DFT results

Q: What does r2SCAN give for Pd7As2Te [I4/mmm, No. 139]?
A: The energy above hull (E_hull) is 55 meV per atom, the energy of cohesion is 3.99 eV atom⁻¹, the DOS at E_F is 0.47 per eV per atom, the Sommerfeld constant without mass enhancement is 11.2 mJ/(mol K²), the calculated density is 10.1 g/cc and the spin-orbit-corrected formation energy per atom is -0.315 eV atom⁻¹.

Task: estimate the r2SCAN result for TiPt12Ga3 [P4/mmm].
Answer: energy above hull (E_hull) 5 meV per atom, energy of cohesion 5.68 eV atom⁻¹, DOS at E_F 0.60 per eV per atom, Sommerfeld constant without mass enhancement 22.7 mJ/(mol K²), calculated density 18.02 g/cc and spin-orbit-corrected formation energy per atom -0.571 eV atom⁻¹

Q: What does r2SCAN give for LaPdAl11 [C2/m, No. 12]?
A: The energy above hull (E_hull) is 53 meV per atom, the energy of cohesion is 3.94 eV atom⁻¹, the DOS at E_F is 0.42 per eV per atom, the Sommerfeld constant without mass enhancement is 12.7 mJ/(mol K²) and the calculated density is 3.98 g/cc.

Task: estimate the r2SCAN result for MnNi5 [P4/mmm].
Answer: energy above hull (E_hull) 80 meV per atom, energy of cohesion 4.47 eV atom⁻¹, DOS at E_F 0.98 per eV per atom, Sommerfeld constant without mass enhancement 13.86 mJ/(mol K²) and calculated density 8.81 g/cc

Q: What does r2SCAN give for Y4Ni3Ru [P4/mmm, No. 123]?
A: The energy above hull (E_hull) is 31 meV per atom, the energy of cohesion is 4.92 eV atom⁻¹, the DOS at E_F is 0.48 per eV per atom, the Sommerfeld constant without mass enhancement is 9.04 mJ/(mol K²) and the calculated density is 6.83 g/cc.

Q: What does r2SCAN give for SnNbSe2 [P-6m2, No. 187]?
A: The energy above hull (E_hull) is 24 meV per atom, the energy of cohesion is 4.44 eV atom⁻¹, the DOS at E_F is 0.31 per eV per atom, the Sommerfeld constant without mass enhancement is 2.96 mJ/(mol K²), the calculated density is 6.46 g/cc and the spin-orbit-corrected formation energy per atom is -0.752 eV atom⁻¹.

Q: What does r2SCAN give for Sc4Co3Zn [P4/mmm, No. 123]?
A: The energy above hull (E_hull) is 24 meV per atom, the energy of cohesion is 4.29 eV atom⁻¹, the DOS at E_F is 0.56 per eV per atom, the Sommerfeld constant without mass enhancement is 10.48 mJ/(mol K²) and the calculated density is 5.33 g/cc.

Task: estimate the r2SCAN result for LaCo8Si5 [I4/mcm, No. 140].
Answer: energy above hull (E_hull) 33 meV per atom, energy of cohesion 5.06 eV atom⁻¹, DOS at E_F 0.35 per eV per atom, Sommerfeld constant without mass enhancement 11.8 mJ/(mol K²) and calculated density 7.14 g/cc

Task: estimate the r2SCAN result for K4Cu3F10 [I4/mmm, No. 139].
Answer: energy above hull (E_hull) 19 meV per atom, energy of cohesion 3.85 eV atom⁻¹, DOS at E_F 0.14 per eV per atom, Sommerfeld constant without mass enhancement 5.6 mJ/(mol K²) and calculated density 3.80 g/cc

Q: What does r²SCAN+rVV10 give for CsUSeS [R3m]?
A: The energy above hull (E_hull) is 21 meV per atom, the energy of cohesion is 4.81 eV atom⁻¹, the DOS at E_F is 0.11 per eV per atom, the Sommerfeld constant without mass enhancement is 1.08 mJ/(mol K²), the calculated density is 6.30 g/cc and the spin-orbit-corrected formation energy per atom is -1.648 eV atom⁻¹.

Q: What does r2SCAN give for Sr2In2Sn3 [C2/m, No. 12]?
A: The energy above hull (E_hull) is 60 meV per atom, the energy of cohesion is 3.08 eV atom⁻¹, the DOS at E_F is 0.38 per eV per atom, the Sommerfeld constant without mass enhancement is 6.30 mJ/(mol K²), the calculated density is 5.95 g/cc and the spin-orbit-corrected formation energy per atom is -0.485 eV atom⁻¹.

Task: estimate the r2SCAN result for Ce5O4N [I4/m, No. 87].
Answer: energy above hull (E_hull) 1 meV per atom, energy of cohesion 6.44 eV atom⁻¹, DOS at E_F 0.48 per eV per atom, Sommerfeld constant without mass enhancement 11.3 mJ/(mol K²) and calculated density 8.11 g/cc

Q: What does r2SCAN give for BaAg9Zn3 [C2/m]?
A: The energy above hull (E_hull) is 17 meV per atom, the energy of cohesion is 2.58 eV atom⁻¹, the DOS at E_F is 0.34 per eV per atom, the Sommerfeld constant without mass enhancement is 10.5 mJ/(mol K²) and the calculated density is 8.87 g/cc.

Q: What does r2SCAN give for La2CuAu [Amm2, No. 38]?
A: The energy above hull (E_hull) is 19 meV per atom, the energy of cohesion is 4.31 eV atom⁻¹, the DOS at E_F is 0.63 per eV per atom, the Sommerfeld constant without mass enhancement is 6.00 mJ/(mol K²), the calculated density is 8.41 g/cc and the spin-orbit-corrected formation energy per atom is -0.535 eV atom⁻¹.

Task: estimate the r2SCAN result for Sc3CoAl3Ge2 [P-62m, No. 189].
Answer: energy above hull (E_hull) 0.0 meV per atom, energy of cohesion 4.69 eV atom⁻¹, DOS at E_F 0.29 per eV per atom, Sommerfeld constant without mass enhancement 6.21 mJ/(mol K²) and calculated density 4.62 g/cc

Q: What does r2SCAN give for CaLaNiCu [Amm2, No. 38]?
A: The energy above hull (E_hull) is 29 meV per atom, the energy of cohesion is 3.80 eV atom⁻¹, the DOS at E_F is 0.77 per eV per atom, the Sommerfeld constant without mass enhancement is 7.28 mJ/(mol K²) and the calculated density is 5.38 g/cc.